Simulation summary

compound; space group; theory; result
ScPt2Pb; P63/mmc; r²SCAN; "unit cell volume (Z = 2) 156.2 Å³; volume per atom 19.53 Å³"
Cu3AsS4; Pmn21; HSE06; unit cell volume (Z = 2) 295.4 Å³
BiPtS₃; P2₁/m, no. 11; r²SCAN+rVV10; unit-cell volume (20 atoms) 444.4 Å³
Ta₂Co₃Al₃; P4mm, no. 99; GAM; "volume of the conventional unit cell 109.5 Å³; number of atoms in the cell 8; volume per atom 13.68 Å³"
In₂Al₃As₅; I4̄m2, no. 119; GGA-PBEsol; "conventional cell volume 497.7 Å³; number of formula units Z 2"
BaTaO₃; Pm3̄m, no. 221; GGA-PBEsol; "conventional cell volume 67.55 Å³; number of formula units Z 1"
TaCu; R3̄m, no. 166; GGA-PBE; unit-cell volume (hexagonal axes, 6 atoms) 94.50 Å³
potassium hexabromoplatinate(IV); P4/mnc, no. 128; r²SCAN+rVV10; "cell volume 530.5 Å³; number of atoms in the cell 18; volume per atom 29.47 Å³"
SrSnP; P4/nmm, no. 129; GGA-PBEsol; cell volume V (6 atoms) 166.2 Å³
NaFe₄Pt₂; P4₂/mnm, no. 136; r²SCAN; unit cell volume (14 atoms) 220.2 Å³
Rh₂TiSn; I4/mmm, no. 139; rVV10; "volume of the conventional unit cell 129.4 Å³; number of atoms in the cell 8"
NbSn3Se8; P2/m; rVV10; "cell volume 315.9 Å³; number of atoms in the cell 12; volume per atom 26.33 Å³"